Simulation summary

At the r²SCAN level, Ba4HfRu3O12 (space group R-3m, rhombohedral) shows an averaged Ba self-IFC of 80 N/m, an averaged Hf self-IFC of 324 N/m, an averaged Ru self-IFC of 534 N/m and an averaged O self-IFC of 171 N/m.

According to r2SCAN shifted to the HSE06 gap, RaNb2O6 (space group P21/c, monoclinic) has an E_onset (direct absorption, α = 1/μm) of 4.80 eV, a calculated absorption threshold measured from the band-gap energy of 0.70 eV, an E_onset (direct absorption, α = 10/μm) of 5.03 eV, an absorption coefficient at 589 nm from direct transitions of 0.00 per μm and an ideal solar cell efficiency for a 0.5 μm thick absorber with direct absorption only of 0.0 %.

At the r²SCAN level, BaAl2Ti2O8 (space group P-3) (at 300 K) shows a percentage ratio of third-order to harmonic forces under classical thermal sampling of 15, a four-phonon share of heat-carrying phonon scattering in per cent of 10 and a percentage contribution of tunneling to thermal conductivity of 9.

According to HSE06 with spin–orbit coupling, electron carriers in CuHg2AlS4 (space group I-4, tetragonal) has a Seebeck coefficient (1e+18 cm⁻³ doping, 300 K) of -264 μV K⁻¹, a Seebeck coefficient (1e+19 cm⁻³ doping, 300 K) of -101 μV K⁻¹ and a Seebeck coefficient (1e+20 cm⁻³ doping, 300 K) of -28 μV K⁻¹.

At the r²SCAN level, Ba8PdIn2 (space group C2/m, monoclinic) shows a plasma frequency of 0.49 eV, a square root of the mean-square Fermi velocity of 1.20 ×10⁵ m/s, a bulk resistivity × electron mean free path of 274 ×10⁻¹⁶ Ω m², a minimum plasma energy ħω_p of 0.38 eV, a max. plasma freq. of 0.53 eV and a ρλ along the most favorable axis of 226 ×10⁻¹⁶ Ω m².

At the r²SCAN level, a dilute N_B center in Nb3B2 (space group P4/mbm, tetragonal) (remark: with a chemical potential of -1.78 eV for the replaced atom) shows a solution energy relative to the elemental solute of -0.79 eV.

At the r²SCAN level, Fr2ReF7 (space group C2/c, monoclinic) shows a Re magnetic moment of 0.98 μ_B.

At the OFR2 level, CdPtSn2O6 (space group Cmmm) (at 3 GPa) shows an average volume per atom of 12.4 Å³/atom.

At the r²SCAN level, orthorhombic Y2W3O12(010) (space group Pbcn, orthorhombic) shows a surface energy per unit area of 0.40 J/m2.

According to r²SCAN, Am4Pd3Au (space group Pmm2, orthorhombic) has a mean Bader charge on americium atoms of 1.11 e, a mean Bader charge on palladium atoms of -1.09 e and a mean Bader charge on gold atoms of -1.17 e.

According to r²SCAN, MgAlO(PO4) (space group P21/c, monoclinic) (at 300 K) has a percentage ratio of third-order to harmonic forces under classical thermal sampling of 13, a four-phonon share of heat-carrying phonon scattering in per cent of 9 and a percentage contribution of tunneling to thermal conductivity of 5.

At the r²SCAN level, Mg7Si8O22F2 (space group Pnnm, orthorhombic) shows an effective mass of holes in the a direction of 2.3 m_0, a c-axis hole mass m_h,c of 17 m_0 and a m_h* (∥ b) of 35 m_0.